thallium strontium vanadium chloride (Tl2SrVCl6) (R-3) was studied in r²SCAN+U+rVV10, where its abs(CQ) for Cl equals 10.2 MHz and its position of the highest-frequency peak in the chlorine NQR spectrum equals 5.11 MHz.
Within r²SCAN+rVV10, zinc manganese aluminum selenide (ZnMnAl4Se8) (P-4) is found to have an E(VB) − E(VB−1) in the spin channel of the valence-band maximum of 0.01 eV.
Within r2SCAN meta-GGA, YNi4Ga2Al (R-3m) is found to have an elastic modulus c11 of 244 GPa, an elastic modulus c12 of 112 GPa, an elastic modulus c13 of 82.3 GPa, an elastic modulus c33 of 158 GPa, an elastic modulus c44 of 56.6 GPa and an elastic modulus c14 of -13.4 GPa.
Within HSE06 hybrid DFT, aluminum-site zinc in glassy Al25Si12.5O62.5 (at.%) (remark: this method missed its lab check; a learned potential made the glass; HSE06 spreads holes too much in silica; only 3 of 6 sites gave a value) is found to have a standard deviation of the vertical 0 → -1 trap level above the valence band edge, taken over sites of 0.25 eV.